{"formula": "hexagonal Laves phase GdRu2", "xc": "revPBE+D3", "spin moment of Gd [μB]": 6.98, "spin moment of Ru [μB]": 0.15}